Computed values

At the DFT (r2SCAN) level, Hf2CSe MAX phase shows a unit cell volume of 126.8 Å³ and a number of atoms in the cell of 8.
At the DFT-PBEsol level, Ni5PtFeMn in Amm2 shows a unit cell volume of 182.5 Å³ and a number of formula units Z of 2.
At the DFT (r2SCAN) level, RuPtF6 in R-3 shows a unit cell volume (hexagonal axes) of 315.6 Å³ and a number of formula units Z of 3.
At the BLYP level, MnI2 in P-3m1 (remark: it relaxed far from the starting structure) shows a cell volume (Z = 1) of 196.2 Å³.
At the PET-OMAD-S (machine-learned potential) level, Cd5MgS4TeSe in Pm shows a volume of the unit cell (12 atoms) of 316.2 Å³.
At the DFT-PBE level, ZnTe shows a conventional cell volume of 236.5 Å³ and a number of formula units Z of 4.
At the hybrid DFT (HSE06) level, Zn2Ag in P-3m1 shows a cell volume V (3 atoms) of 47.69 Å³.
According to DFT (r2SCAN), ZnSb2O6 in P-31m has a volume of the unit cell (Z = 1) of 104.7 Å³.